First-principles data

* La3Zn8 in Immm: r2SCAN unit-cell volume 477.6 Å³, number of atoms in the cell 22, volume per atom 21.71 Å³
* Y₄N₂S₂Se in #12: PET-OMat-S (machine-learned potential) unit-cell volume (18 atoms) 395.4 Å³
* Cs₄TlCl₅ in #79: PBEsol unit-cell volume 783.7 Å³, number of formula units Z 2, volume per atom 39.19 Å³
* CaLiAs in #139: r2SCAN unit-cell volume (Z = 4) 263.0 Å³
* Li₃Cu₄SnO₈ in #12: r2SCAN unit-cell volume (Z = 2) 310.7 Å³
* Li₄VReO₆ in #15: PBE+U unit-cell volume (Z = 4) 445.0 Å³
* sodium sulfite in #147: r2SCAN unit-cell volume 156.7 Å³, number of atoms in the cell 12
* La₆Sn₂AsSe₃ in #12: r2SCAN+rVV10 unit-cell volume (Z = 2) 743.5 Å³
* V₂CP MAX phase: r2SCAN unit-cell volume (8 atoms) 88.30 Å³
* HfSSe in C2/c: HSE06+D3 unit-cell volume 581.6 Å³, number of formula units Z 8, volume per atom 24.23 Å³
* Mn₁₅Ni₁₆Sn in #225: r2SCAN unit-cell volume 1617 Å³, number of atoms in the cell 128
* Pd₃SeS₅ in #146: r2SCAN+D3(BJ) unit-cell volume (hexagonal axes) 480.1 Å³, number of atoms in the cell 27, volume per atom 17.78 Å³
* ordered Sr₀.₇₅Ca₀.₂₅Se in #221: BLYP unit-cell volume (8 atoms) 251.7 Å³, volume per atom 31.47 Å³
* Hf4C3N in Pm-3m: r2SCAN unit-cell volume (Z = 1) 98.10 Å³
* beta-lutetium pyrosilicate: MACE-MPA-0+D3(BJ) (machine-learned potential) unit-cell volume (22 atoms) 275.5 Å³, volume per atom 12.52 Å³
* phenacite-type germanium nitride: PBEsol unit-cell volume 173.4 Å³, number of formula units Z 2
* PbGe2SiO8 in C2: MACE-MPA-0 (machine-learned potential) unit-cell volume 402.3 Å³, number of formula units Z 2
* FrSnSe₂S in #2: r2SCAN+rVV10 unit-cell volume (Z = 2) 327.6 Å³
* NaTlCa₂Cl₆ in #146: r2SCAN+rVV10 unit-cell volume (hexagonal axes, Z = 3) 834.6 Å³, volume per atom 27.82 Å³
* Sr₂MnCoO₆ in #123: SevenNet-l3i5 (machine-learned potential) unit-cell volume 117.4 Å³, number of atoms in the cell 10
* wolframite-type zinc molybdate: LDA unit-cell volume (12 atoms) 126.1 Å³
* PtSe₂Br₆ in #2: HSE06+D3(BJ) unit-cell volume (Z = 1) 269.6 Å³, volume per atom 29.96 Å³
* Bi6Se4S2Te3 in P-1: HSE06+D3 unit-cell volume (Z = 1) 456.3 Å³
* CdZn₃Se₂Te₂ in #8: PBEsol unit-cell volume (16 atoms) 424.3 Å³, volume per atom 26.52 Å³
* Sc₂MgGe₂ in #127: r2SCAN unit-cell volume (Z = 2) 192.9 Å³
* Cs₂Rb₂BeP₂ in #166: PET-OMAD-S (machine-learned potential) unit-cell volume (hexagonal axes) 776.3 Å³, number of atoms in the cell 21
* As₂SO₆ in #18: r2SCAN+D4 unit-cell volume 254.0 Å³, number of formula units Z 2
* Rb₂Li₄O₃ in #12: r2SCAN+U unit-cell volume (18 atoms) 241.9 Å³
* Ag₂MgGeTe₄ in #121: r2SCAN+rVV10 unit-cell volume 503.4 Å³, number of formula units Z 2
* Co₂Al₂SnSi in #74: MACE-MPA-0 (machine-learned potential) unit-cell volume 361.2 Å³, number of atoms in the cell 24
* Hf₂TaN₃ in #12: r2SCAN+rVV10 unit-cell volume 134.1 Å³, number of formula units Z 2
* AgCuAl in #156: MACE-MPA-0 (machine-learned potential) unit-cell volume (Z = 1) 45.65 Å³